DFT results

Within r²SCAN, orthorhombic CdCaSrAsSb (space group Cmc2_1) is found to have a unit-cell volume of 591.5 Å³ and a number of formula units Z of 4. monoclinic Au2CuRbS2 (space group C2/m) was studied in r2SCAN+rVV10, where its volume of the conventional unit cell equals 302.9 Å³, its number of formula units Z equals 2 and its volume per atom equals 25.24 Å³. Within PET-OMat-S (machine-learned potential), tetragonal Pt3Co3FeMn (space group P4mm) is found to have a volume of the unit cell (8 atoms) of 105.2 Å³. Within rVV10, monoclinic C6H4ClNO (space group P2_1) is found to have a unit-cell volume of 296.8 Å³, a number of atoms in the cell of 26 and a volume per atom of 11.42 Å³. Within PET-OMat-S (machine-learned potential), wurtzite lithium chloride is found to have a unit cell volume of 83.57 Å³, a number of formula units Z of 2 and a volume per atom of 20.89 Å³. monoclinic Ta3O (space group C2/m) was studied in r²SCAN, where its volume of the conventional unit cell equals 117.1 Å³ and its number of atoms in the cell equals 8. Within SevenNet-0 (machine-learned potential), tetragonal LiNaSeO4 (space group I-4) is found to have a unit-cell volume (14 atoms) of 218.1 Å³. PdNi2 (space group P-3m1) was studied in PET-OMat-S (machine-learned potential), where its unit-cell volume equals 37.48 Å³, its number of formula units Z equals 1 and its volume per atom equals 12.49 Å³.